Calculated properties

compound, space group, functional, mean distance from S to its 6 nearest neighbours [Å], mean distance from Te to its 6 nearest neighbours [Å]
Na2AcYTe2S2, P2/m, r2SCAN, 3.157, 3.135